Calculations on CoZrSbO₆ [P4₂nm] (at a temperature of 600 K) with r2SCAN+U yield a cubic-to-harmonic force ratio in percent at classical thermal displacements of 20, a four-phonon scattering as a percentage of all scattering of heat-carrying phonons of 9 and a coherence contribution to lattice thermal conductivity in percent of 21.